Calculated properties

- Ti3NbC2 (R-3m): PBEsol+DMFT at 600 K with a fixed double counting magnetic-ion contribution to the states at the poorer edge of the DMFT gap (0 if there is no gap or a wide band sets it) 0.00 %, electronic heat capacity coefficient by DMFT 11.46 mJ/(mol K²)
- Ti4MnIn2Al intermetallic (P4/mmm, no. 123), double counting: fixed, bands: r2scan, kelvin: 600: r2SCAN+DMFT at 600 K with a fixed double counting magnetic-ion contribution to the states at the poorer edge of the DMFT gap (0 if there is no gap or a wide band sets it) 0.00 %, electronic heat capacity coefficient by DMFT 13.6 mJ/(mol K²)